{"compound": "Mo2O5 (molybdenum pentoxide)", "space_group": "P-1", "method": "r2SCAN+U", "lead of the best altermagnetic order over the best other [meV per magnetic atom]": -196.9}